## M-LiO8Ta3
r2SCAN with HSE06 band edges results
remark: only lower bounds
p-type doping limit above the VBM: 2.14 eV
n-type doping limit below the CBM: 0.01 eV